Simulation summary

According to GFN1-xTB (tight binding), ZrTi3O8 in C222 has a cell volume (24 atoms) of 259.9 Å³ and a volume per atom of 10.83 Å³.

At the r2SCAN meta-GGA level, Ca$_{2}$TiRuO$_{6}$ in P2$_{1}$/c shows a unit cell volume (Z = 2) of 224.8 Å³.